Calculated properties

## ZrTi4Te4 (space group I4/m)
LDA results
conventional cell volume: 373.3 Å³
number of formula units Z: 2